Calculations on CsYAs2S7 (C2) with r2SCAN+rVV10 yield a mean Bader basin volume V$_{Bader}$ of Cs of 39.1 Å³, a mean Bader basin volume V$_{Bader}$ of Y of 14.8 Å³, a mean Bader basin volume V$_{Bader}$ of As of 14.3 Å³ and a mean Bader basin volume V$_{Bader}$ of S of 32.3 Å³. Calculations on IrSrF$_{6}$ (C2/m) with r²SCAN yield a mean Bader basin volume V$_{Bader}$ of Sr of 16.6 Å³, a mean Bader basin volume V$_{Bader}$ of Ir of 12.4 Å³ and a mean Bader basin volume V$_{Bader}$ of F of 12.9 Å³. With r²SCAN, we obtain for HfScPSe (R3m) a mean Bader basin volume V$_{Bader}$ of Sc of 11.8 Å³, a mean Bader basin volume V$_{Bader}$ of Hf of 13.7 Å³, a mean Bader basin volume V$_{Bader}$ of P of 24.5 Å³ and a mean Bader basin volume V$_{Bader}$ of Se of 27.4 Å³. With r2SCAN+rVV10, we obtain for VFrP$_{2}$S$_{7}$ (C2) a mean Bader basin volume V$_{Bader}$ of Fr of 41.2 Å³, a mean Bader basin volume V$_{Bader}$ of V of 10.0 Å³, a mean Bader basin volume V$_{Bader}$ of P of 10.2 Å³ and a mean Bader basin volume V$_{Bader}$ of S of 29.4 Å³.